r2SCAN+rVV10 run on Ge7F16 (Cc) finished: mean Bader atomic volume of germanium = 15.7 Å3, mean Bader atomic volume of fluorine = 13.8 Å3
r2SCAN+D4 run on 2H-WS2 finished: exfoliation energy = 20.7 meV Å⁻², depth of the highest occupied state below the vacuum level in an isolated layer = 5.93 eV, net magnetic moment per unit area of a freestanding monolayer = 0 μB per nm², calculated difference between the minimum direct gap and the fundamental band gap of the freestanding monolayer = 0.00 eV, calculated bandgap difference ΔE_g (isolated layer minus bulk crystal) = 0.78 eV
MACE-MPA-0 (machine-learned potential) run on Ti3Ge (Cmcm) finished: average volume per atom = 16 Å^3/atom
HSE06 hybrid DFT run on Si36.36O45.45N18.18 glass, Sn incorporated on the Si site, mean over sites (remark: this method failed its lab check in oxides; a learned potential made the glass; HSE06 spreads holes too much in silica) finished: acceptor ionization energy (-/0) = 3.51 eV, charge-state transition level (-/0) under the CBM = 1.95 eV, charge-state transition level (2-/-) referenced to the VBM = 3.22 eV, charge-state transition level (2-/-) under the CBM = 2.24 eV, charge-state transition level (2-/0) referenced to the VBM = 3.36 eV, charge-state transition level (2-/0) under the CBM = 2.09 eV
r2SCAN+rVV10 with HSE06 band edges run on CuAlO2(01-12) [R-3m] grown on SrTiO3(110) [Pm-3m] finished: barrier height for holes going from CuAlO2 to SrTiO3 = 1.97 eV, barrier height for electrons going from SrTiO3 to CuAlO2 = 2.13 eV
SevenNet-l3i5 (machine-learned potential) run on NaAg2Cl3 (Immm, orthorhombic) finished: lowest optical phonon frequency at Γ (imaginary shown as negative) = -79.81 cm-1
r2SCAN meta-GGA run on Cu2AuInS4 (I-42m, tetragonal) finished: ρλ product along the least favorable axis = 18.8 ×10⁻¹⁶ Ω m²
r2SCAN+rVV10 run on NbWMoTe6 (Cm, monoclinic) finished: formation energy per atom = -0.3 eV atom⁻¹
r2SCAN meta-GGA run on Ba2SrPbMn3O10 (Cmc21, orthorhombic) finished: average volume per atom = 13 Å^3/atom
r2SCAN+rVV10 run on La4SiTeS2 (P2/m, monoclinic) finished: mean imaginary part of the interband dielectric function from 800 to 2500 nm = 8.6
r2SCAN meta-GGA run on L21 Ni2MnGa finished: gallium 4p occupation number per atom = 2.9, normalized first moment of the occupied Ga 4p projected density of states about E_F = -4.10 eV
M08-SO run on Mg2HgZnTe4 (P3m1, trigonal) finished: calculated direct band gap = 2.817 eV, optical transition energy (median) = 6.944 eV